Within vdW-DF3-opt2, Mo3Rh2Ni (P-6m2) is found to have a unit cell volume of 84.55 Å³, a number of atoms in the cell of 6 and a volume per atom of 14.09 Å³.
Within LDA, Sr₂AgMg (P4/mmm, tetragonal) is found to have a volume of the conventional unit cell of 120.4 Å³ and a number of formula units Z of 1.
Within HSE06, La₂BiInN₂ (R3m, rhombohedral) is found to have a unit cell volume (hexagonal axes) of 442.1 Å³, a number of formula units Z of 3 and a volume per atom of 24.56 Å³.
NbSe₂IBr (P-1, triclinic) was studied in r²SCAN+rVV10, where its unit cell volume (10 atoms) equals 280.4 Å³ and its volume per atom equals 28.04 Å³.
PbAs₂Se₄ (R-3m, rhombohedral) was studied in r²SCAN+rVV10, where its unit cell volume (hexagonal axes) equals 514.7 Å³, its number of atoms in the cell equals 21 and its volume per atom equals 24.51 Å³.
AgInS2 (Ama2) was studied in PBEsol, where its unit-cell volume (Z = 8) equals 766.2 Å³.
MoFeIr₂B₂ (Pmn2₁, orthorhombic) was studied in PBEsol, where its cell volume equals 135.2 Å³ and its number of atoms in the cell equals 12.
Within N12, NpCl₃ (neptunium trichloride) (P6₃/m, hexagonal) is found to have a cell volume V (Z = 2) of 200.9 Å³.